Calculated properties

r²SCAN + SOC predicts that tetragonal CrSnMoO6 (P4_2nm) has an orbital moments (spins along c, Cr) of -0.029 μB, an orbital moments (spins along c, Mo) of -0.047 μB, an orbital moments (spins along a, Cr) of -0.029 μB and an orbital moments (spins along a, Mo) of -0.037 μB.
r2SCAN gives Ag2AuSiS4 (I-42m) a mean Bader charge (Ag) of 0.48 e, a mean Bader charge (Au) of 0.31 e, a mean Bader charge (Si) of 2.67 e and a mean Bader charge (S) of -0.98 e.
r2SCAN gives orthorhombic Ca3Zn4Si4 (Immm) a mean interband ε2 from 800 to 2500 nm of 12.
r2SCAN gives CaMg6ZnO8 (P4/mmm) (at 300 K) a frequency below which heat is carried in 100 nm grains (50%) of 143 cm-1 and a frequency below which heat is carried in 100 nm grains (90%) of 384 cm-1.
rVV10 predicts that triclinic C4H12I6O4Ta2 (P-1) has a bulk modulus of 12 GPa.
r2SCAN gives orthorhombic NbRhPt4 (Cmmm) a unscreened plasma energy of free electrons of 4.68 eV, a least unscreened plasma energy over polarisations of 3.65 eV, a plasmonic quality −ε1/ε2 at 633 nm of 0.03, a sunlight absorbed by an opaque piece of 34 %, a daylight through a 10 nm film of 10 % and a mean interband ε2 from 800 to 2500 nm of 49.
r2SCAN gives orthorhombic La6PdZn5 (Cmmm) a unscreened plasma energy of free electrons of 2.99 eV, a least unscreened plasma energy over polarisations of 2.91 eV, a lowest plasmon of 11.64 eV, a plasmonic quality −ε1/ε2 at 633 nm of 0.19, a sunlight absorbed by an opaque piece of 38 % and a daylight through a 10 nm film of 23 %.
r2SCAN gives Mg4SnBi (C2/m) a permittivity at 633 nm (ε1) of 11 and a permittivity at 633 nm (ε2) of 12.
r²SCAN+rVV10 predicts that C2H12N6O8S2Zn (I-42d) has an energy above hull of 42 meV/atom, a cohesive energy of 4.15 eV/atom and a density of 2.01 g/cm³.
r2SCAN predicts that tetragonal TaRh3Ga2 (P4/mmm) has an absorption of a small sphere in water (400 to 700 nm) of 14 μm²/μm³ and an absorption of a small sphere in water (700 to 1350 nm) of 5.2 μm²/μm³.
r²SCAN with HSE06 band edges gives Tb-site Zr (Zr_Tb) in hexagonal Tb3WO6(BO3) (P6_3) (in the growth limit that most favours this defect) (remark: further charges may be stable) a formation energy with Fermi level in mid gap of -0.61 eV.
r2SCAN predicts that orthorhombic CrMnB3 (Cmcm) has a largest atomic moment of 2.69 μB, a magnetisation of 0.00 T, a size of the spin polarisation at Fermi level of 0.00 % and a lead of parallel spins over the best other order of -44 meV per magnetic atom.
r2SCAN gives GaAl3BP5 (R3m) (-2% biaxial strain in the (0001) plane) (remark: without LO-TO splitting) a top optical phonon of 726 cm-1.
r²SCAN+rVV10 on a learned potential's paths predicts that interstitial As diffusion in rhombohedral InAlAs2 (R3m) (path: the easiest that leads in all three directions) has a migration barrier in all three directions of 1.32 eV.
r2SCAN predicts that rhombohedral ScPd4Ga3 (R-3m) has a mean Bader basin volume (Sc) of 10.0 Å³, a mean Bader basin volume (Pd) of 18.2 Å³ and a mean Bader basin volume (Ga) of 13.1 Å³.
PBEsol predicts that triclinic ZnGa2S2TeSe (P1) (uniaxial [001] strain of +1.6%) has a median energy of the optical transitions of 4.767 eV, an energy relative to the unstrained cell of 1.379 meV/atom and a uniaxial stress, positive in tension of 1.248 GPa.
PBEsol predicts that monoclinic Nb2WVC4 (Cm) has a lowest optical phonon at the zone centre (negative if imaginary) of 136.6 cm⁻¹, an electron-phonon coupling constant λ of 0.643 and an electrons' mean free path at 300 K of 2.414 nm.
r²SCAN+rVV10 predicts that monoclinic C17H10F5FeNO (P2_1) has an electrons per atom (filled shells, N 2p) of 3.4, a band centre from the valence band top (filled shells, N 2p) of -4.68 eV, an electrons per atom (filled shells, H 1s) of 0.6, a band centre from the valence band top (filled shells, H 1s) of -7.21 eV, an electrons per atom (filled shells, Fe 3d) of 6.7 and a band centre from the valence band top (filled shells, Fe 3d) of -0.67 eV.
r²SCAN+rVV10 predicts that C13H10CuN2O4 (P21) has a layer net moment of 1 μB per formula unit, a layer thickness between outermost nuclei of 13.83 Å, a layer spacing in the crystal of 14.20 Å and a shortest contact between layers of 2.27 Å.
PBEsol predicts that hexagonal Sc3Rh2In3(10-10) surface (P-62m) (12.8-Å-thick slab) has a surface energy of 1.63 J/m2.
r²SCAN+rVV10 gives orthorhombic Sr4SnBiO (Cmcm) an energy of formation of -1.51 eV/atom.
r²SCAN + SOC gives stannite Ag2CdGeSe4 (remark: The undoped crystal's own electrons and holes change the coefficient by 10 μV/K or more up to 10¹⁹ per cm³ at 600 K and up to 10²⁰ at 900 K, and the second set's often at heavier doping and lower temperature too. Those values, of which some even have their sign reversed, hang on the gap, and on giving electrons and holes the same relaxation time. r2SCAN usually makes a gap too narrow. HSE06 gives these bands a gap of 0.81 eV) a undoped carriers of each sign (300 K) of 1.6e+16 per cm³, a undoped carriers of each sign (600 K) of 8.2e+17 per cm³ and a undoped carriers of each sign (900 K) of 4.4e+18 per cm³.
r2SCAN gives monoclinic GdP5 (P2_1/m) a bulk over shear modulus of 1.56, a longitudinal sound speed of 5.47 km/s, a transverse sound speed of 3.22 km/s, a mean sound speed of 3.56 km/s, a Debye temperature of 386 K and a minimum lattice thermal conductivity of 0.88 W/(m K).
HSE06 predicts that a randomly substituted solid solution of Ba2LaNb0.25Bi0.75O6 (C2/m) has a theoretical band gap of 3.70 eV.